Calculated properties

## amorphous Zr46Sc22Hf18Al14 oxide
r2SCAN+rVV10 results
remark: a learned potential made the glass
Cahill-Pohl minimum thermal conductivity at 300 K: 1.1 W/(m K)
Cahill-Pohl minimum thermal conductivity at high temperature: 1.3 W/(m K)
longitudinal speed of sound: 6.04 km/s
transverse speed of sound: 3.13 km/s

## amorphous 85.7SiO2–14.3P2O5 (mol%)
r2SCAN+rVV10 results
remark: a learned potential made the glass
Cahill-Pohl minimum thermal conductivity at 300 K: 0.97 W/(m K)
Cahill-Pohl minimum thermal conductivity at high temperature: 1.1 W/(m K)
longitudinal speed of sound: 5.29 km/s
transverse speed of sound: 3.25 km/s

## amorphous As36Ge24Te40
r2SCAN+rVV10 results
remark: a learned potential made the glass; its conductivities tend to be high
Cahill-Pohl minimum thermal conductivity at 300 K: 0.29 W/(m K)
Cahill-Pohl minimum thermal conductivity at high temperature: 0.30 W/(m K)
longitudinal speed of sound: 2.50 km/s
transverse speed of sound: 1.38 km/s

## amorphous 96.4HfO2–3.6Al2O3 (mol%)
r2SCAN+rVV10 results
remark: a learned potential made the glass
Cahill-Pohl minimum thermal conductivity at 300 K: 0.95 W/(m K)
Cahill-Pohl minimum thermal conductivity at high temperature: 1.1 W/(m K)
longitudinal speed of sound: 4.96 km/s
transverse speed of sound: 2.53 km/s

## amorphous Sb39Se28S19Te14
r2SCAN+rVV10 results
remark: a learned potential made the glass; its conductivities tend to be high
Cahill-Pohl minimum thermal conductivity at 300 K: 0.27 W/(m K)
Cahill-Pohl minimum thermal conductivity at high temperature: 0.28 W/(m K)
longitudinal speed of sound: 2.36 km/s
transverse speed of sound: 1.26 km/s

## amorphous 75HfO2–25La2O3 (mol%)
r2SCAN+rVV10 results
remark: a learned potential made the glass
Cahill-Pohl minimum thermal conductivity at 300 K: 0.80 W/(m K)
Cahill-Pohl minimum thermal conductivity at high temperature: 0.86 W/(m K)
longitudinal speed of sound: 4.49 km/s
transverse speed of sound: 2.32 km/s

## amorphous 72.2Al2O3–13Ta2O5–14.8ZrO2 (mol%)
r2SCAN+rVV10 results
remark: a learned potential made the glass
Cahill-Pohl minimum thermal conductivity at 300 K: 1.2 W/(m K)
Cahill-Pohl minimum thermal conductivity at high temperature: 1.5 W/(m K)
longitudinal speed of sound: 6.59 km/s
transverse speed of sound: 3.56 km/s

## amorphous La0.56Hf0.44O1.405N0.21
r2SCAN+rVV10 results
remark: a learned potential made the glass
Cahill-Pohl minimum thermal conductivity at 300 K: 0.73 W/(m K)
Cahill-Pohl minimum thermal conductivity at high temperature: 0.79 W/(m K)
longitudinal speed of sound: 4.37 km/s
transverse speed of sound: 2.20 km/s

## amorphous 77HfO2–12TiO2–11SiO2 (mol%)
r2SCAN+rVV10 results
remark: a learned potential made the glass
Cahill-Pohl minimum thermal conductivity at 300 K: 0.94 W/(m K)
Cahill-Pohl minimum thermal conductivity at high temperature: 1.0 W/(m K)
longitudinal speed of sound: 4.93 km/s
transverse speed of sound: 2.54 km/s

## amorphous Zn69W19Ge12 oxide
r2SCAN+rVV10 results
remark: a learned potential made the glass
Cahill-Pohl minimum thermal conductivity at 300 K: 0.79 W/(m K)
Cahill-Pohl minimum thermal conductivity at high temperature: 0.86 W/(m K)
longitudinal speed of sound: 4.20 km/s
transverse speed of sound: 2.14 km/s

## amorphous Sb33Ge27Te40
r2SCAN+rVV10 results
remark: a learned potential made the glass; its conductivities tend to be high
Cahill-Pohl minimum thermal conductivity at 300 K: 0.29 W/(m K)
Cahill-Pohl minimum thermal conductivity at high temperature: 0.29 W/(m K)
longitudinal speed of sound: 2.53 km/s
transverse speed of sound: 1.39 km/s